{"formula": "tetragonal Ge2SnMgO4", "sg": "P4mm", "xc": "LDA", "volume of the unit cell [Å³]": 116.8, "number of formula units Z": 1}
{"formula": "tetragonal ScNbSn", "sg": "P4/nmm", "xc": "r²SCAN", "cell volume (6 atoms) [Å³]": 130.1, "volume per atom [Å³]": 21.68}
{"formula": "monoclinic Ni2PdSi4", "sg": "C2/m", "xc": "r²SCAN", "unit cell volume [Å³]": 188.0, "number of formula units Z": 2, "volume per atom [Å³]": 13.43}
{"formula": "monoclinic Cs2ThSnS4", "sg": "P2/m", "xc": "HISS+SOC", "cell volume V (8 atoms) [Å³]": 250.7}